Calculated properties

We ran BEEF-vdW on Nb₃SnTe₆ (niobium tin telluride) (P6₃22) and found that its unit-cell volume is 599.7 Å³ and its number of atoms in the cell is 20.